Pd(001) deposited on YF3(010)
functional: r2SCAN+rVV10 with HSE06 band edges
Φ_Bn: 4.20 eV

Au/β-Ga2O3(010) interface
functional: r2SCAN with HSE06 band edges
remark: this method failed its lab check
Φ_Bn: 1.45 eV
Φ_Bp: 2.74 eV
expt.: Au on Ga2O3 (β): Schottky barrier for electrons 1.71 eV (1.1e+17 carriers per cm³, n-type, e-beam evaporated contact, ideality factor 1.09, inhomogeneous barrier, I-V)

SrGeO3(10-1) [C2/c] with an Al(111) [Fm-3m] overlayer
functional: r2SCAN+rVV10 with HSE06 band edges
remark: this method failed a lab check: a barrier's change between two metals on one substrate
Φ_Bn: 0.52 eV
Φ_Bp: 4.75 eV

Mo3Si on Si(001), with segregated Ge
functional: r2SCAN with HSE06 band edges
remark: this method failed its lab check
Φ_Bn: 0.60 eV
Φ_Bp: 0.52 eV

Cmcm FeAl6(100) on I4/mmm Ba2SnO4(001)
functional: r2SCAN+rVV10 with HSE06 band edges
remark: this method failed a lab check: a barrier's change between two metals on one substrate
Φ_Bn: 0.207 eV
Φ_Bp: 4.21 eV

Hf3Rh5 on AlN(0001)
functional: r2SCAN with HSE06 band edges
remark: this method failed its lab check
Φ_Bn: 2.81 eV
Φ_Bp: 2.80 eV

Pbcn FeAl3Si2(110) on I4/mmm K2MgH4(001)
functional: r2SCAN+rVV10 with HSE06 band edges
remark: this method failed a lab check: a barrier's change between two metals on one substrate
Φ_Bn: 2.01 eV
Φ_Bp: 2.59 eV

ScF3(100) [Pm-3m] with a Mg(0001) [P6_3/mmc] overlayer
functional: r2SCAN+rVV10 with HSE06 band edges
remark: this method failed a lab check: a barrier's change between two metals on one substrate
Φ_Bn: 1.19 eV
Φ_Bp: 7.60 eV

Mo3Si/InP(001) interface
functional: r2SCAN with HSE06 band edges
remark: this method failed a lab check: a barrier's change between two contacts on one III–V crystal; this method failed a lab check: a barrier's change between two nitrides or other such compounds on Si or Ge
Φ_Bn: 0.28 eV
Φ_Bp: 1.06 eV

ZrRuSi/GaN(000-1) interface
functional: r2SCAN with HSE06 band edges
remark: this method failed its lab check
Φ_Bn: 1.09 eV
Φ_Bp: 2.06 eV

ZrNi/Ge(110) interface
functional: r2SCAN with HSE06 band edges
remark: this method failed its lab check
Φ_Bn: 0.49 eV
Φ_Bp: 0.17 eV

ScVO4(101) [I4_1/amd] with a VIr3(110) [Pm-3m] overlayer
functional: r2SCAN+rVV10 with HSE06 band edges
remark: this method failed a lab check: a barrier's change between two metals on one substrate
Φ_Bn: 0.39 eV
Φ_Bp: 3.75 eV

Ag3Sn/AlGaN2(0001) interface
functional: r2SCAN with HSE06 band edges
remark: this method failed its lab check
Φ_Bn: 1.56 eV
Φ_Bp: 2.62 eV

NiGe/BeTe(001) interface
functional: r2SCAN with HSE06 band edges
remark: this method failed a lab check: a barrier's change between two contacts on one III–V crystal; this method failed a lab check: a barrier's change between two nitrides or other such compounds on Si or Ge
Φ_Bn: 1.66 eV
Φ_Bp: 0.75 eV

substitutional Bi on the Ge site at the NiGe(101)/Ge(111) interface, incorporated dose: 1.79x10^14 at/cm2
functional: HSE06
remark: an idealized interface; the same calculation in r2SCAN failed its lab check
electron Schottky barrier height: 0.52 eV
Φ_Bp: 0.23 eV

NbPd3/AlGaN2(000-1) interface
functional: r2SCAN with HSE06 band edges
remark: this method failed its lab check
Φ_Bn: 2.18 eV
Φ_Bp: 2.00 eV

LaIr2/ZnO(0001) interface
functional: r2SCAN with HSE06 band edges
remark: this method failed its lab check
Φ_Bn: -0.08 eV
Φ_Bp: 2.58 eV

MoN/O-terminated diamond(111) interface
functional: r2SCAN with HSE06 band edges
remark: this method failed its lab check
Φ_Bn: 3.09 eV
Φ_Bp: 2.20 eV

TaSi2 on AlGaSb2(001)
functional: r2SCAN with HSE06 band edges
remark: this method failed a lab check: a barrier's change between two contacts on one III–V crystal; this method failed a lab check: a barrier's change between two nitrides or other such compounds on Si or Ge
Φ_Bn: 0.508 eV
Φ_Bp: 0.340 eV

GaSe monolayer supported on Ru(10-11)
functional: r2SCAN+rVV10 with HSE06 band edges
remark: this method failed a lab check: a barrier's change between two contacts, against spectra
Φ_Bn: 0.975 eV
Φ_Bp: 2.013 eV

TiB/β-Ga2O3(100) interface
functional: r2SCAN with HSE06 band edges
remark: this method failed its lab check
Φ_Bn: 0.45 eV
Φ_Bp: 3.74 eV

MgBr2(0001) [P-3m1] with a ScAl3(111) [Pm-3m] overlayer
functional: r2SCAN+rVV10 with HSE06 band edges
remark: this method failed a lab check: a barrier's change between two metals on one substrate
Φ_Bn: 1.56 eV
Φ_Bp: 3.90 eV

a-Be0.8Y0.2O1.1/GaAs
functional: r2SCAN with hybrid band edges
remark: a learned potential made the glass; this method failed its lab check
conduction band discontinuity (Be0.8Y0.2O1.1 relative to GaAs): 2.821 eV
valence band discontinuity (hole barrier): 3.172 eV

YZn12/Si(110) interface
functional: r2SCAN with HSE06 band edges
remark: this method failed its lab check
Φ_Bn: 0.61 eV
Φ_Bp: 0.51 eV

Ag(111) deposited on SnO2(110)
functional: r2SCAN+rVV10 with HSE06 band edges
Φ_Bn: -0.344 eV
expt.: Ag on SnO2: Schottky barrier for electrons 0.65 eV (298 K, photoresponse)

a-Al0.5Si0.5O1.27N0.32/InAlAs2
functional: r2SCAN with hybrid band edges
remark: a learned potential made the glass; this method failed its lab check
conduction band discontinuity (Al0.5Si0.5O1.27N0.32 relative to InAlAs2): 2.315 eV
valence band discontinuity (hole barrier): 3.218 eV

Ca3BN3(110) [P4/mmm] with a Cu3Al(001) [Pmmn] overlayer
functional: r2SCAN+rVV10 with HSE06 band edges
remark: this method failed a lab check: a barrier's change between two metals on one substrate
Φ_Bn: 0.49 eV
Φ_Bp: 0.80 eV

GeS monolayer supported on Ti2CCl2
functional: r2SCAN+rVV10 with HSE06 band edges
remark: this method failed a lab check: a barrier's change between two contacts, against spectra
Φ_Bn: 1.56 eV
Φ_Bp: 0.839 eV

AlGaAs2(001) [P-4m2] [zincblende (100)] with a ScS(100) [Fm-3m] overlayer
functional: r2SCAN+rVV10 with HSE06 band edges
remark: this method failed a lab check: a barrier's change between two metals on one substrate
Φ_Bn: 0.715 eV
Φ_Bp: 1.04 eV

SiB3(100) [Imma] with a Cr3C2(001) [Pnma] overlayer
functional: r2SCAN+rVV10 with HSE06 band edges
remark: this method failed a lab check: a barrier's change between two metals on one substrate
Φ_Bn: 1.12 eV
Φ_Bp: 1.07 eV

In(101) on SiC(11−20) (4H structure)
functional: r2SCAN+rVV10 with HSE06 band edges
Φ_Bn: 1.56 eV
expt.: In on SiC (6H): Schottky barrier for electrons 0.84 eV (300 K, n-type, I-V)

Pm-3m AuZn(100) on F-43m CdS(110)
functional: r2SCAN+rVV10 with HSE06 band edges
remark: this method failed a lab check: a barrier's change between two metals on one substrate
Φ_Bn: 0.33 eV
Φ_Bp: 1.78 eV